First-principles data

- cubic Cs2IrBr6 (Fm-3m): r2SCAN+rVV10 spontaneous magnetization 0.040 T, spin polarisation at the Fermi level -100 %
- tetragonal La2MgAl2 (P4/mbm): r²SCAN spontaneous magnetization 0.076 T, spin polarisation at the Fermi level -2 %
- monoclinic ordered Na1.5Li0.5USe3 (C2/m): r2SCAN+rVV10 spontaneous magnetization 0.16 T, spin polarisation at the Fermi level 100 %
- orthorhombic HfCoIr (Imma): r²SCAN spontaneous magnetization 0.46 T, spin polarisation at the Fermi level -19 %
- monoclinic Cr2Ru3Ir3 (Pm): r²SCAN spontaneous magnetization 0.17 T, spin polarisation at the Fermi level 8 %